With DFT (r2SCAN), we obtain for Cu2Ca3O5 (space group Immm) (for T = 300 K) a cubic forces at classical thermal displacements percent of harmonic of 16, a four phonon percent of heat carrying phonons scattering of 11 and a tunnelling percent of conductivity of 7.